Computed values

We ran r²SCAN on the lanthanum silicide La6Si11 (#14) and found that its hull distance is 0.0 meV per atom, its cohesive energy is 5.14 eV/atom, its density of states at the Fermi energy is 0.38 per eV per atom, its bare Sommerfeld coefficient is 15.1 mJ/(mol K²) and its ρ_calc is 4.92 g/cc.
When the niobium gold tin boride Nb4AuSnB2 (#187) is calculated with r²SCAN, the hull distance is 99 meV per atom, the cohesive energy is 6.03 eV/atom, the density of states at the Fermi energy is 0.46 per eV per atom, the bare Sommerfeld coefficient is 8.72 mJ/(mol K²), the ρ_calc is 9.23 g/cc and the formation energy E_f calculated with spin–orbit coupling (SOC) is -0.440 eV/atom.
When Ru2Ga3 intermetallic (#139) is calculated with PBEsol+DMFT, the Sommerfeld coefficient γ is 4.580 mJ/(mol K²).
When Mg4Ga5 intermetallic (#12) is calculated with r²SCAN, the hull distance is 65 meV per atom, the cohesive energy is 2.44 eV/atom, the density of states at the Fermi energy is 0.29 per eV per atom, the bare Sommerfeld coefficient is 6.12 mJ/(mol K²) and the ρ_calc is 4.32 g/cc.
We ran r²SCAN on Ca8Si11 (Imm2) and found that its hull distance is 33 meV per atom, its cohesive energy is 4.07 eV/atom, its density of states at the Fermi energy is 0.39 per eV per atom, its bare Sommerfeld coefficient is 17.5 mJ/(mol K²) and its ρ_calc is 2.46 g/cc.
When Rh2CoAl3 (P4/mmm) is calculated with PBEsol+DMFT, the Sommerfeld coefficient γ is 6.714 mJ/(mol K²).
We ran PBEsol+DMFT on the zirconium molybdenum nitride ZrMoN (#129) and found that its Sommerfeld coefficient γ is 3.006 mJ/(mol K²).
We ran PET-OMAD-S (machine-learned potential) on RuIn2 intermetallic (#70) and found that its frequency of the lowest Γ-point optical mode (negative values denote imaginary frequencies) is 41.07 cm-1, its average linear CTE at 300 K is 12.65 ppm/°C, its thermodynamic Grüneisen parameter γth at 300 K is 2.184, its heat capacity at constant pressure (300 K) is 73.80 J/(mol K) and its S(298.15 K) is 113.67 J/(mol K).